SmIrSi3 [I4mm, no. 107] by r²SCAN with spin–orbit coupling (remark: The undoped crystal's own electrons and holes change the coefficient by 10 μV/K or more up to 10²¹ per cm³ at 300 K, up to 10²¹ at 600 K and up to 10²¹ at 900 K, and the second set's often at heavier doping and lower temperature too. Those values hang on the overlap, and on giving electrons and holes the same relaxation time. In the DFT code and without spin-orbit coupling, HSE06 gives these bands no gap) => undoped Seebeck coefficient with scattering by density of states (300 K) 5 μV/K, undoped Seebeck coefficient with scattering by density of states (600 K) 12 μV/K, undoped Seebeck coefficient with scattering by density of states (900 K) 16 μV/K
Ba3Sn2 [P43212, no. 96] by HSE06 with spin–orbit coupling => undoped Seebeck coefficient with scattering by density of states (600 K) -427 μV/K, undoped Seebeck coefficient with scattering by density of states (900 K) -268 μV/K